Computed values

* Be2Sn2As3P (C2, #5), Al at the Be position (Al_Be), optimal growth conditions for forming the defect: r²SCAN with HSE06 band edges formation energy with Fermi level at valence band top (charge +1) -0.19 eV, formation energy with Fermi level at valence band top (charge 0) 1.15 eV
* Bi2Se3 (C2/m, #12), N at the Se position (N_Se), 4i, frac. coords. 0.17 0 0.14, growth conditions minimizing the defect's E_form: r²SCAN+rVV10 with HSE06 band edges formation energy with Fermi level at valence band top (charge +1) 2.62 eV, formation energy with Fermi level at valence band top (charge -1) 3.62 eV
* ordered Hg0.5Cd0.5Te (P-4m2, #115), Cd-on-Hg antisite (Cd_Hg), optimal growth conditions for forming the defect: r²SCAN+rVV10 with HSE06 band edges formation energy with Fermi level at valence band top (charge +2) 0.93 eV, formation energy with Fermi level at valence band top (charge 0) -0.01 eV
* hexagonal RbMgF3 (P6_3/mmc, #194), Ho at the Mg position (Ho_Mg), 2a site (0, 0, 0), most favorable growth conditions for the defect: r²SCAN with HSE06 band edges formation energy with Fermi level at valence band top (charge +1) -5.89 eV, formation energy with Fermi level at valence band top (charge 0) 2.47 eV, formation energy with Fermi level at valence band top (charge -1) 12.21 eV
* tetragonal BaTiO3, Hf at the Ba position (Hf_Ba), optimal growth conditions for forming the defect: r²SCAN with HSE06 band edges (remark: further charges may be stable; By its imaginary polar vibration the perfect crystal would distort at 0 K, and these numbers are for the undistorted form) formation energy with Fermi level at valence band top (charge +2) -4.79 eV
* scheelite LuNbO4 (I4_1/a, #88), Er at the Lu position (Er_Lu), optimal growth conditions for forming the defect: r²SCAN with HSE06 band edges (remark: further charges may be stable) formation energy with Fermi level at valence band top (charge 0) 0.07 eV
* Hf3ZrO8 (P1), Al on Zr's site, in the growth that favours it most: r²SCAN with HSE06 band edges (remark: further charges may be stable) formation energy with Fermi level at valence band top (charge +1) 1.51 eV, formation energy with Fermi level at valence band top (charge 0) 2.69 eV, formation energy with Fermi level at valence band top (charge -1) 3.75 eV
* stannite Cu2HgSiTe4, H interstitial (H_i), optimal growth conditions for forming the defect: r²SCAN+rVV10 with HSE06 band edges formation energy with Fermi level at valence band top (charge +1) 1.35 eV, formation energy with Fermi level at valence band top (charge -1) 2.16 eV
* Mg2HgTe3 (Cc, #9), Li at the Hg position (Li_Hg), optimal growth conditions for forming the defect: r²SCAN+rVV10 with HSE06 band edges formation energy with Fermi level at valence band top (charge +1) 1.45 eV, formation energy with Fermi level at valence band top (charge 0) 1.20 eV, formation energy with Fermi level at valence band top (charge -1) 1.27 eV
* CaC2 (I4/mmm, #139), N at the C position (N_C), optimal growth conditions for forming the defect: r²SCAN with HSE06 band edges formation energy with Fermi level at valence band top (charge +1) -2.52 eV, formation energy with Fermi level at valence band top (charge 0) 0.02 eV
* Ca2MgO3 (P-3m1, #164), N at the O position (N_O), Wyckoff position 2d (1/3, 2/3, 0.85), most favorable growth conditions for the defect: r²SCAN with HSE06 band edges formation energy with Fermi level at valence band top (charge +2) -0.63 eV, formation energy with Fermi level at valence band top (charge +1) 0.24 eV, formation energy with Fermi level at valence band top (charge 0) 1.46 eV, formation energy with Fermi level at valence band top (charge -1) 3.96 eV
* InSiTe3 (C2/m, #12), Sb at the Te position (Sb_Te), 8j site at (0.24, 0.17, 0.74), most favorable growth conditions for the defect: r²SCAN+rVV10 with HSE06 band edges formation energy with Fermi level at valence band top (charge +1) 0.73 eV, formation energy with Fermi level at valence band top (charge 0) 1.08 eV, formation energy with Fermi level at valence band top (charge -1) 1.51 eV
* half-Heusler ZrRhSb, O at the Sb position (O_Sb), optimal growth conditions for forming the defect: r²SCAN with HSE06 band edges (remark: further charges may be stable) formation energy with Fermi level at valence band top (charge +1) 5.70 eV, formation energy with Fermi level at valence band top (charge 0) 5.42 eV, formation energy with Fermi level at valence band top (charge -1) 6.14 eV, formation energy with Fermi level at valence band top (charge -2) 7.08 eV, formation energy with Fermi level at valence band top (charge -3) 8.27 eV
* triclinic CaSi2O5, La at the Ca position (La_Ca), 2i, frac. coords. 0.11 0.53 0.21, growth conditions minimizing the defect's E_form: r²SCAN with HSE06 band edges (remark: further charges may be stable) formation energy with Fermi level at valence band top (charge +1) -3.54 eV
* BaNb2O4 (Pbcm, #57), O vacancy defect (Vac_O), 4d site at (0.48, 0.65, 0.25), at the chemical potential limit giving the lowest defect formation energy: r²SCAN with HSE06 band edges formation energy with Fermi level at valence band top (charge 0) 1.21 eV, formation energy with Fermi level at valence band top (charge -1) 2.19 eV, formation energy with Fermi level at valence band top (charge -2) 4.18 eV
* tetragonal LiBO2, Li vacancy defect (Vac_Li), optimal growth conditions for forming the defect: r²SCAN with HSE06 band edges formation energy with Fermi level at valence band top (charge +2) 1.01 eV, formation energy with Fermi level at valence band top (charge 0) 1.50 eV, formation energy with Fermi level at valence band top (charge -1) 3.48 eV